DFT (r2SCAN) predicts that a (0 0 1) slab of Ga<sub>7</sub>BN<sub>8</sub> (Cm) (terminated by N over Ga<sub>2</sub>N and, on the other side, terminated by GaBN<sub>2</sub> over Ga<sub>2</sub>N<sub>2</sub>) has a mean surface energy γ of 1.54 J m-2, an offset of the empty surface band minimum below the bulk CBM of 0.29 eV and a mean tensile surface stress averaged over in-plane directions of -1.0 N/m.
r2SCAN with HSE06 band edges predicts that Tb on In's site in Sc2In4O9 (P-3c1) (site 4d at 1/3 2/3 0.31, in the growth that favours it most) has a formation energy in the 0 charge state with the Fermi level at the valence band maximum of 0.18 eV.
DFT (r2SCAN) predicts that AlB<sub>4</sub>NP<sub>4</sub> (R3m) (at 5 GPa) (remark: doubtful: the k-mesh, or the interpolation on it, may be too coarse) has a cell length a of 3.152 Å and a c-axis lattice parameter of 40.40 Å.
r2SCAN+rVV10 gives Ba<sub>6</sub>Ga<sub>2</sub>NF (Fm-3m) a magnetization M of 0.18 μB/atom.
PET-OMAD-S (machine-learned potential) gives Mg<sub>3</sub>HfZr<sub>2</sub>Ir<sub>3</sub>Al<sub>3</sub> (Imm2) a Voigt–Reuss–Hill shear modulus of 48.56 GPa, a VRH Young's modulus of 130.7 GPa, a frequency of the highest optical mode at Γ in the computed cell of 357.4 cm^-1, a ΔH<sub>mix</sub> relative to MgZrIrAl (F-43m) and MgHfIrAl (F-43m) of -0.956 meV per atom, a Voigt-Reuss-Hill Poisson ratio ν<sub>VRH</sub> of 0.346 and a polycrystalline longitudinal elastic wave velocity v<sub>l</sub> of 4.726 km s⁻¹.
r2SCAN+rVV10 predicts that Rb<sub>2</sub>Au<sub>2</sub>ZrSe<sub>4</sub> (C222) has a computed minimum direct energy gap of 1.34 eV and a computed band gap including spin-orbit coupling of 1.24 eV.
DFT (r2SCAN) predicts that BaAl2SiS6 (P1) (at 600 K) has a median mean free path Λ of thermal energy carriers of 4.3 nm, a median group velocity of heat-carrying phonons of 2.0 km s⁻¹ and a median relaxation time τ of the heat carriers of 2.1 ps.
DFT (r2SCAN) predicts that Ca<sub>2</sub>GeS<sub>4</sub> (Ama2) has a 11 component of the elastic stiffness tensor in Voigt notation of 61.6 GPa, a 12 component of the elastic stiffness tensor in Voigt notation of 23.9 GPa, a 13 component of the elastic stiffness tensor in Voigt notation of 36.4 GPa, a 22 component of the elastic stiffness tensor in Voigt notation of 63.1 GPa, a 23 component of the elastic stiffness tensor in Voigt notation of 17.6 GPa and a 33 component of the elastic stiffness tensor in Voigt notation of 91.0 GPa.
r2SCAN+rVV10 with HSE06 band edges gives interstitial Ta in h-BN (P63/mmc) a number of unpaired electrons (q = +2) of 3, a number of unpaired electrons (q = +1) of 2, a number of unpaired electrons (q = 0) of 1 and a number of unpaired electrons (q = -1) of 0.00.
r2SCAN+rVV10 predicts that Ac<sub>2</sub>PbSe (R-3m) has a computed VBM–CBM gap of 0.00 eV.
DFT (r2SCAN) predicts that Zn2BeWN4 (Pmn21) has a hole effective mass along [100] of 0.72 m0, a hole effective mass along the b axis of 1.4 m0 and a m<sub>h</sub>* (∥ c) of 1.8 m0.
DFT (r2SCAN) gives L12-ordered CoPt<sub>3</sub> a bulk elastic modulus of 243 GPa.